Computed values

Formula & Symmetry & Case & Method & Remark & Result \\
\hline
rhombohedral sodium bifluoride (01-12) on top of monoclinic indium tantalate (010) & - & - & r2SCAN+rVV10 & - & work of separation per unit area 0.617 J/m²; smallest cross-interface atomic separation 2.19 angstrom; interface dipole potential -0.914 eV \\
HfSiO4 & I41/amd & Al on Si's site next to a vacancy of O & HSE06 & some electrons of v_O(-3) may be the host's own & E$_b$ (positive = bound) for Fermi level at the conduction band minimum -1.92 eV \\
TaPt5Cu2 & I4/mmm & - & r2SCAN & metallic, and in good metals electrons carry most of the heat & bulk modulus divided by modulus of rigidity 2.69; longitudinal wave velocity 4.43 km/s; v$_t$ 2.21 km/s; mean sound velocity v$_m$ 2.48 km/s; Debye temperature T$_D$ 302 K; glass limit of κ$_{lat}$ 0.83 W m⁻¹ K⁻¹ \\
cobalt(III) sulfate & #60 & - & r2SCAN+U & - & splitting between the top valence band and the next same-spin band 0.00 eV \\
Zn$_4$SeTe$_3$ & #166 & - & r2SCAN & - & lowest optical phonon frequency at Γ (imaginary shown as negative) -56.91 cm-1 \\
Zr4InBi2 & I-42d & - & r2SCAN & - & Zr–In nearest-neighbor distance 2.94 angstrom; Zr–Bi nearest-neighbor distance 2.97 angstrom \\
SrFe$_5$As$_3$ & #63 & - & r2SCAN & - & Fe–As nearest-neighbor distance 2.42 angstrom; shortest Fe–Fe distance 2.44 angstrom; Sr–As nearest-neighbor distance 3.12 angstrom \\
CaNiAl & #57 & - & r2SCAN & - & spectral extent of optical hyperbolicity 0.00 eV; avg. Im ε$_{inter}$ for λ from 800 to 2500 nm 35 \\
Ni$_2$Sn$_3$ (10-11) surface & #167 & film thickness 10.5 Å & HSE06 & - & work function φ 4.19 eV \\
rhombohedral Ba$_2$BiSbO$_6$ & - & +1% (0001) biaxial strain & GW (G₀W₀@HSE06) & - & calculated band gap 3.36 eV \\
VCo$_5$ & #65 & - & r2SCAN & - & electronic DOS at the Fermi energy 0.76 per eV per atom \\
Ni$_4$B$_3$ & #15 & - & PBEsol & - & EPC constant λ 0.31; Σλ_ν/λ for the three lowest phonon branches (ν = 1–3) 18 %; critical temperature for superconductivity 0.00 K; anisotropic T$_c$ 0.00 K; electronic specific heat coefficient γ including electron-phonon enhancement 9.5 mJ/(K² mol of formula units); DOS at E$_F$ summed over both spin channels 0.44 per eV per atom \\
Cr3Ru7 & C2/m & - & r2SCAN & - & ΔE$_f$ 0.21 eV/atom \\
cubic perovskite thallium magnesium fluoride & - & - & r2SCAN & - & average electron effective mass 0.44 m_e \\
Ga$_2$S$_2$Se & #9 & -2% (001) biaxial strain & Hartree-Fock & - & calculated lowest direct band-gap energy E$_{dir}$ 9.202 eV \\
Pd$_3$Zn$_3$Si & #166 & - & r2SCAN & metallic, and in good metals electrons carry most of the heat & bulk modulus divided by modulus of rigidity 3.91; longitudinal wave velocity 4.73 km/s; v$_t$ 2.07 km/s; mean sound velocity v$_m$ 2.33 km/s; Debye temperature T$_D$ 281 K; glass limit of κ$_{lat}$ 0.81 W m⁻¹ K⁻¹ \\